DFT results

According to r²SCAN, Sr₂Mg₄Ag₃Zn (P4̄m2) has a plasma frequency of 4.94 eV, a rms Fermi velocity of 6.80 ×10⁵ m/s, a resistivity times mean free path of 14.9 ×10⁻¹⁶ Ω m², a lowest plasma frequency of 4.11 eV, a highest plasma frequency of 5.31 eV and a resistivity times mean free path along best axis of 13.0 ×10⁻¹⁶ Ω m².
According to r²SCAN, LaRu₂PN (Cmcm) has an elastic constant (C44) of 57.6 GPa, an elastic constant (C55) of 76.4 GPa and an elastic constant (C66) of 81.8 GPa.